DFT results

Ta2Pt3Se4S4 in Pbam | r²SCAN+rVV10 | Wulff-shape surface energy Σγ_hkl A_hkl/ΣA_hkl 0.47 J/m² | proportion of the equilibrium particle surface occupied by the dominant facet type 65 % | flatness of the Wulff polyhedron 1.13 | elongation of the equilibrium crystal habit 3.68 | equilibrium morphology sphericity 0.74 | energy of formation of a 5 nm nanocrystal -0.661 eV per atom
YIn5O9 in Cm | WC | calculated bandgap energy 1.2 eV
Sb2Te2Se in R3m, holes | HSE06 + SOC | largest ratio of power factor to scattering time at room temperature 17 ×10¹⁰ W/(m K² s) | largest ratio of power factor to scattering time at 600 K 38 ×10¹⁰ W/(m K² s) | largest ratio of power factor to scattering time at 900 K 61 ×10¹⁰ W/(m K² s)
Y2Si(PO4)2(P2O7) in P2_12_12 | DFT (r2SCAN) | ωLO,max 1319 1/cm
SrLaAu2P2 in P-3m1, uniaxial strain ε = -3.6% along [11-20] | hybrid DFT (HSE06) | lowest zone-centre optic mode frequency (negative when imaginary) 63.98 1/cm
Li2Mg(SeO3)2 in P-3 | r²SCAN+rVV10 | convex hull distance ΔE_hull 30 meV/atom | crystal binding energy relative to isolated atoms 4.25 eV per atom | mass density 3.49 g cm⁻³
Sr2MnTiO6 in Pm-3m | r²SCAN+U | VB effective density of states at room temperature 1.7e+20 cm^-3 | valence-band separation Ev1 − Ev2 within the VBM spin channel 0.00 eV | energy spacing ΔE between the α- and β-spin valence-band tops 0.07 eV
AuIrO2 in P6_3/mmc | DFT (PBEsol) | bulk modulus K 199 GPa
VFe2NiPt in P2/m, 1:1 superlattice | DFT (PBEsol) (remark: doubtful) | volume 12 Å3/atom
FePd2Pt5 in I4/mmm | DFT (r2SCAN) | calculated electronic band gap Eg with SOC included 0.00 eV
CsKZrSe3 in C2/c | r²SCAN+rVV10 | occupied Se 4p band centre relative to the VBM -1.65 eV
CaCu5-type EuCu5 | DFT (r2SCAN) | elastic stiffness constant C11 148 GPa | elastic stiffness constant C12 69.9 GPa | elastic stiffness constant C13 76.4 GPa | elastic stiffness constant C33 186 GPa | elastic stiffness constant C44 40.7 GPa
CsErCdTe3 in Cmcm, F on Te's site, site 8f at 0 0.38 0.54, in the growth that favours it most | r²SCAN+rVV10 with HSE06 band edges (remark: further charges may be stable) | formation energy E_f of the defect with charge +1 for a Fermi level at the top of the valence band 0.78 eV | formation energy E_f of the defect with charge 0 for a Fermi level at the top of the valence band 2.03 eV | formation energy E_f of the defect with charge -1 for a Fermi level at the top of the valence band 3.27 eV
Au2Pt7 in P-31m | MACE-MPA-0 (machine-learned potential) | volume 16 Å3/atom
CsZnSnBr5 in C2/c | r²SCAN+rVV10 | average Bader charge of Cs 0.86 e | average Bader charge of Zn 1.04 e | average Bader charge of Sn 1.22 e | average Bader charge of Br -0.62 e
TmBe13 in Fm-3c | DFT (r2SCAN) | n(Tm 5d) per atom summed over filled states 2.0 | centroid of the occupied Tm 5d PDOS (EF = 0) -2.59 eV
K2PoCl6 in P2_1/c | r²SCAN+rVV10 | n(K 3p) per atom summed over filled states 6.0 | occupied K 3p band centre relative to the VBM -11.52 eV | n(Po 6p) per atom summed over filled states 2.5 | n(Cl 3p) per atom summed over filled states 5.5 | occupied Cl 3p band centre relative to the VBM -1.46 eV
CaPtIn in Pnma | DFT (r2SCAN) | principal EFG component Vzz at the Ca site 1.54 ×10²¹ V/m² | electric field gradient asymmetry η at the calcium nucleus 0.03 | magnitude of CQ(Ca) 1.52 MHz | highest nuclear quadrupole resonance frequency of calcium 0.325 MHz | principal EFG component Vzz at the In site -8.36 ×10²¹ V/m² | electric field gradient asymmetry η at the indium nucleus 0.33
P6_3/mmc Cd(0001) on a Fm-3m PoO2(111) substrate | r²SCAN+rVV10 (remark: this method failed a lab check: work of separation) | interfacial work of separation 0.510 J/m²
Ba2YIrO6 in Fm-3m | DFT (r2SCAN) | highest nuclear quadrupole resonance frequency of oxygen 1.25 MHz
Rh(001) on top of polar orthorhombic hafnia-type ZrO2(100) | r²SCAN+rVV10 | metal–substrate distance 1.54 angstrom
I-42m Cu2CdGeSe4(001) on an I4mm BaSrTi2O6(110) [perovskite (100)] substrate | r²SCAN+rVV10 | interfacial work of separation 0.86 J/m² | minimum interfacial distance 1.92 angstrom | interface dipole potential -0.20 eV
CaPtTeO6 in P312 | DFT (r2SCAN) | average energy of the polar longitudinal-optic modes 58 meV
Ca2Ga2Al5 in P4/mmm | DFT (r2SCAN) | σ_abs/V for a small spherical nanoparticle in water at λ = 400–700 nm 9.1 μm²/μm³ | σ_abs/V for a small spherical nanoparticle in water at λ = 700–1350 nm 4.3 μm²/μm³
YWC2 in Pnma | DFT (r2SCAN) | average volume of yttrium atoms by Bader partitioning 12.8 Å^3 | average volume of tungsten atoms by Bader partitioning 13.0 Å^3 | average volume of carbon atoms by Bader partitioning 13.2 Å^3
SrSnF6 in P312 | DFT (r2SCAN) | band gap pressure coefficient 41.6 meV/GPa | calculated volumetric deformation potential of the energy gap -0.93 eV | calculated hydrostatic deformation potential of the lowest direct gap (dE/d ln V) -1.00 eV | hydrostatic bulk modulus 22.4 GPa
ReRuOsB6 in Ama2, (010) surface | DFT (r2SCAN) | work function 5.0 eV
La2Ag4Zn5 in Fmmm | DFT (r2SCAN) | imaginary part of the dielectric constant due to interband transitions at 0.5 eV 76 | imaginary part of the dielectric constant due to interband transitions at 0.75 eV 50 | imaginary part of the dielectric constant due to interband transitions at 1 eV 42 | imaginary part of the dielectric constant due to interband transitions at 1.25 eV 29 | imaginary part of the dielectric constant due to interband transitions at 1.5 eV 22 | imaginary part of the dielectric constant due to interband transitions at 2 eV 16
Zn3BeTe4 in P-43m, N_{Te} defect | r²SCAN+rVV10 with HSE06 band edges | (0/-) CTL above the VBM 0.10 eV | (0/-) CTL below the CBM 2.68 eV
CuC2NH2Br in P-1 | r²SCAN+rVV10 | band gap pressure coefficient 5.4 meV/GPa | calculated volumetric deformation potential of the energy gap -0.10 eV | calculated hydrostatic deformation potential of the lowest direct gap (dE/d ln V) -1.06 eV | hydrostatic bulk modulus 18.1 GPa
CuSnIrS4 in Imma | hybrid DFT (HSE06) | calculated bandgap energy 1.5 eV
SrCoRhAs2 in I-4m2 | DFT (r2SCAN) | maximum ρλ over the transport axes 32.8 ×10⁻¹⁶ Ω m²